* monoclinic Na₂S₄SnTh (space group P2/m): r²SCAN unit cell volume 197.0 Å³, number of atoms in the cell 8, volume per atom 24.62 Å³
* monoclinic CrF₇HfRb (space group Cm): r2SCAN+U volume of the unit cell (40 atoms) 600.0 Å³
* orthorhombic MgPbSe₂ (space group Pmmn): rev-vdW-DF2 conventional cell volume (Z = 2) 201.7 Å³
* ZrTi3O8 (space group P2/m): MACE-MPA-0 (machine-learned potential) unit cell volume 135.8 Å³, number of formula units Z 1